Compound  Symmetry  Functional  Shear modulus [GPa]  Young's modulus [GPa]  Poisson ratio  Density [g/cm³]  Hydrostatic bulk modulus [GPa]  Universal anisotropy index
ZnBeTe2  Pmn21, No. 31  r²SCAN+rVV10  31.9  80.4  0.26  5.44  55.8  0.22